| Crystal | Symmetry | Method | Result |
|---|---|---|---|
| TlCdMnBr5 | C2/c | r2SCAN+U+rVV10 | volume of the conventional unit cell (32 atoms) 1020 Å³ |
| Ta3Ru5B2 | P4/mbm | r2SCAN+rVV10 | volume of the conventional unit cell 262.4 Å³; number of atoms in the cell 20; volume per atom 13.12 Å³ |
| chalcopyrite AuInSe2 | - | r2SCAN+rVV10 | volume of the conventional unit cell (Z = 4) 436.2 Å³ |
| Al2SSe2 | Imm2, no. 44 | DFT-PBEsol | volume of the conventional unit cell 236.3 Å³; number of atoms in the cell 10 |